DFT results

tetragonal MgNaAs [P4/nmm], temperature: 900, bands: hse06, carriers: holes, doping: 19
functional: AMSET without the carriers' screening of phonons (r²SCAN's bands fitted to HSE06's, with spin-orbit coupling)
Seebeck coefficient with 10¹⁹ holes per cm³ at 900 K by AMSET: 542 μV/K
peak power factor with holes at 900 K by AMSET: 10.8 μW/(cm K²)
peak power factor with holes at 900 K by AMSET along the best axis: 15.5 μW/(cm K²)
ratio of the best axis's peak power factor with holes at 900 K by AMSET to the worst axis's at that doping: 10.4
peak figure of merit with holes at 900 K for an assumed lattice: 0.67